Simulation summary

Within DFT-r2SCAN, N2Np2Se (No. 164) is found to have a Np–N nearest-neighbor distance of 2.27 Å and a Np–Se nearest-neighbor distance of 3.03 Å.